According to r²SCAN, YPdGe3 (Cmmm) has an energy above the convex hull of 59 meV atom⁻¹, an atomization energy per atom of 4.56 eV/atom, a total DOS at the Fermi energy of 0.24 per eV per atom, a band value of the electronic specific heat coefficient of 2.85 mJ/(mol K²) and a theoretical density of 7.01 g/cm³.